Computed values

We ran SCAN on L12 Cu3Pd and found that its unit-cell volume is 49.08 Å³ and its number of formula units Z is 1.

When orthorhombic Al4AsP3 (space group No. 38) is calculated with DFT-PBEsol, the unit-cell volume is 336.9 Å³, the number of formula units Z is 2 and the volume per atom is 21.05 Å³.